Calculated properties

| Crystal | Symmetry | Case | Theory | Result |
|---|---|---|---|---|
| Al2In2P3Sb | R3m | at the lattice parameters of Ga2Al2P3Sb | HSE06 | theoretical min. direct gap 1.586 eV |
| CsO2Cl | Cmcm | - | r2SCAN0 | theoretical min. direct gap 5.539 eV |
| BaPbSO6 | P312 | - | HISS+SOC | theoretical min. direct gap 4.250 eV |
| ordered Ga0.5Al0.5N | I-42d | (100) in-plane biaxial strain of +2.4% | LDA | theoretical min. direct gap 2.752 eV |
| Hf2PtS2Se4 | Cm | -2% uniaxial strain along [001] | GW (G₀W₀@PBEsol) | theoretical min. direct gap 1.571 eV |
| InLaO3 | P6_3/mmc | - | DD-PBE0 | theoretical min. direct gap 4.564 eV |
| Y2BaO4 | Cmcm | - | mTASK | theoretical min. direct gap 4.890 eV |
| HgZn5Te6 | P1 | - | r2SCANh | theoretical min. direct gap 1.088 eV; 50th-percentile optical transition energy 4.046 eV |
| YIn2BiTe6 | Cm | - | HSE06+D3(BJ) | theoretical min. direct gap 1.239 eV |
| Zn4MgSTe4 | I-4 | - | HISS | theoretical min. direct gap 2.841 eV |
| HfAg2Cl6 | P-31m | 2D slab, 4-layer | HISS+SOC | theoretical min. direct gap 4.868 eV |
| NbAlF8 | Amm2 | - | GW (G₀W₀@PBEsol) | theoretical min. direct gap 9.679 eV; 50th-percentile optical transition energy 16.98 eV |
| SnLi2GeO4 | Cm | - | PBEsol | theoretical min. direct gap 2.742 eV |
| YIrO4 | P21/c | (001) surface, 7.2 Å film | HSE06 | theoretical min. direct gap 0.771 eV |
| YLiSeTe | R3m | - | r2SCAN | theoretical min. direct gap 2.599 eV |
| Ga7P4As3 | R3m | at the lattice parameters of Al7P4As3 | optB88-vdW | theoretical min. direct gap 0.877 eV |